Nb₄Rh₅Ir in P1̄
functional: DFT-r2SCAN
g(EF): 0.70 per eV per atom

Ca₂MnRhO₆ in P2₁/m, calculated at 300 K
functional: r2SCAN+U
lattice thermal conductivity: 7.0 W m-1 K-1
lattice thermal conductivity κl in the absence of isotopic disorder: 7.1 W m-1 K-1
κL at 100 nm grain size: 5.1 W m-1 K-1
thermal diffusivity α (lattice only): 2.3 mm²/s
CV: 3.00 MJ/(m³ K)
specific-heat-weighted anharmonic phonon linewidth in percent of frequency: 1.7

GeV(BO3)2 in R-3
functional: r2SCAN+U
elastic tensor component C15: -17.1 GPa

α-ZnCl₂
functional: r2SCAN+rVV10
heat of formation: -1.42 eV/atom
measured: formation enthalpy = -415.3 kJ/mol (α, 298 K)

SiSSe in C2/m
functional: DD-r2SCANH
calculated minimum direct energy gap: 4.789 eV

La₄RuAg₂ in C2/m
functional: DFT-r2SCAN
La–Ru nearest-neighbor distance: 2.71 Å
Ag–Ag nearest-neighbor distance: 3.14 Å

Cs₃YF₆ in P2₁/c
functional: r2SCAN shifted to the HSE06 gap
absorption threshold for vertical transitions at α = 1 μm⁻¹: 8.50 eV
calculated optical absorption onset relative to Eg: 0.20 eV
absorption threshold for vertical transitions at α = 10 μm⁻¹: 9.53 eV
absorption coefficient at 589 nm from direct transitions: 0.00 per μm
ideal solar cell efficiency η (thickness L = 0.5 μm, direct absorption): 0.0 %

Zr₄GaSi in I422
functional: DFT-r2SCAN
cell length a: 6.662 Å
c lattice constant: 5.375 Å

TlSrPS₄ in Pnma
functional: r2SCAN+rVV10
average second-order on-site IFC of Tl atoms: 24 N/m
average second-order on-site IFC of Sr atoms: 71 N/m
average second-order on-site IFC of P atoms: 376 N/m
average second-order on-site IFC of S atoms: 137 N/m

Mn₂RhB₂ in Cmmm, under +3% shear between [010] and [001]
functional: DFT-r2SCAN
lowest zone-center optical phonon frequency (negative if imaginary): 195.7 1/cm

ScWN₃ in P2₁/m
functional: DFT-r2SCAN
highest phonon frequency ω_max: 998 1/cm
frequency of the uppermost LO branch as q → 0: 977 1/cm
phonon band centre: 417 1/cm
Debye temperature from the mean lattice vibrational frequency: 801 K
width of the widest forbidden frequency range between phonon bands: 0 1/cm
E_ZPE: 77.6 meV per atom

Ba₆TeS₄ in Cmcm
functional: r2SCAN+rVV10
5p orbital population per Ba atom (occupied states): 6.0
barium 5p band centre (filled states only, Fermi level at zero): -14.60 eV
5s orbital population per Te atom (occupied states): 1.9
tellurium 5s band centre (filled states only, Fermi level at zero): -11.86 eV
5p orbital population per Te atom (occupied states): 5.4
tellurium 5p band centre (filled states only, Fermi level at zero): -3.60 eV